First-principles data

[EAM (force field)] Pt₈NiAg (P2/m): cell volume (Z = 1) = 147.2 Å³, volume per atom = 14.71 Å³
[DFT (r2SCAN)] VIr₇ (Fm-3m): cell volume = 449.3 Å³, number of atoms in the cell = 32, volume per atom = 14.04 Å³
[DFT-LDA] macedonite (PbTiO₃): cell volume = 60.50 Å³, number of formula units Z = 1
[DFT (PBE)] Ce₃Co₁₁B₄ (P6/mmm): cell volume = 215.1 Å³, number of formula units Z = 1, volume per atom = 11.95 Å³
[DFT (r2SCAN)] Pd₃AgZn (C2/m): cell volume = 300.2 Å³, number of formula units Z = 4
[PBE+D3] In₂PAs (Pca2₁): cell volume = 405.6 Å³, number of formula units Z = 4, volume per atom = 25.35 Å³
[DFT (r2SCAN)] LuAu₃Ga₂O₆ (P6₃/mcm): cell volume = 314.6 Å³, number of atoms in the cell = 24, volume per atom = 13.11 Å³
[DFT (r2SCAN)] NbRhPtCu (I-4m2): cell volume = 115.8 Å³, number of formula units Z = 2
[DFT (r2SCAN)] Cs₂CuCdGaS₄ (Ima2): cell volume (36 atoms) = 947.5 Å³
[r²SCAN+rVV10] C₁₈H₁₂Fe₂O₇S (P-1): cell volume = 859.2 Å³, number of atoms in the cell = 80, volume per atom = 10.74 Å³
[r²SCANh] ZrTe3O8 (Ia-3): cell volume = 1472 Å³, number of formula units Z = 8
[hybrid DFT (HSE06)] BaRhAs2 (R-3m): cell volume (hexagonal axes) = 267.9 Å³, number of atoms in the cell = 12, volume per atom = 22.33 Å³
[r²SCAN+U] LiNi₈Ga₃O₁₆ (C2): cell volume (Z = 2) = 548.2 Å³
[r²SCAN+D3(BJ)] C₅H₄N₂S₂ (P2₁/m): cell volume (Z = 2) = 307.7 Å³
[DFT-LDA] BaSr₃Cl₄Br₄ (I4mm): cell volume = 710.5 Å³, number of formula units Z = 2
[DFT (r2SCAN)] RaSnO₃ (Pm-3m): cell volume (Z = 1) = 73.25 Å³, volume per atom = 14.65 Å³
[DFT (r2SCAN)] Y₃RhPt₂ZnIn₂ (Amm2): cell volume (Z = 2) = 374.2 Å³
[PBEsol+D3(BJ)] CdIn₂SnP₄ (I-42m): cell volume (Z = 2) = 391.2 Å³
[DFT (r2SCAN)] bcc Ca: cell volume = 86.91 Å³, number of atoms in the cell = 2
[r²SCAN+U] Cu₇InCr₈O₃₂ (P-1): cell volume (Z = 1) = 574.6 Å³, volume per atom = 11.97 Å³
[DFT (r2SCAN)] BaPd2Se4 (P21/m): cell volume (Z = 2) = 359.4 Å³
[PW91] K2PdF4 (I4/mmm): cell volume = 249.6 Å³, number of atoms in the cell = 14
[DFT (PBEsol)] NbMoNi4Al2 (P4/mmm): cell volume (Z = 1) = 101.8 Å³, volume per atom = 12.72 Å³
[HSE06+D3] PtSnS₃ (Pnma): cell volume = 387.8 Å³, number of atoms in the cell = 20